DFT results

InAl2GaAsBi3 [Pm, #6], at 3 GPa by PET-MAD-S 1.6 (machine-learned potential) → softest optical mode frequency at q = 0 (negative if unstable) 20.73 cm⁻¹
Mg2SnPbS2Se2 [Cm, #8] by r2SCAN+rVV10+SOC → ΔEf -1.0 eV/atom
UCoGe [Pnma], (101) surface by r2SCAN → adsorption energy E_ads of C at the r2SCAN level 1.774 eV, CH3 adsorption energy (r2SCAN) 0.25 eV, difference in adsorption energy (C minus CH3) at the r2SCAN level 1.53 eV
K2PdF3Cl [Amm2], Cu substituting for Pd, 1 in 4 by HSE06 → a-axis lattice constant 3.642 Å, b-axis lattice constant 9.739 Å, cell parameter along the c axis 8.162 Å, mean dopant-site bond length (CN = 4) 1.973 Å, relative change in volume per atom -0.481 %